r2SCAN run on BaZnOS (Cmcm) finished: mean phonon frequency (Ba) = 95 cm-1, mean phonon frequency (Zn) = 176 cm-1, mean phonon frequency (O) = 320 cm-1, mean phonon frequency (S) = 231 cm-1
PET-OMAD-S (machine-learned potential) run on HfSnO4 (P21/c) finished: bulk modulus = 199 GPa